According to r²SCAN, MgY2C (space group P63/mmc) has a D(EF) of 0.43 per eV per atom.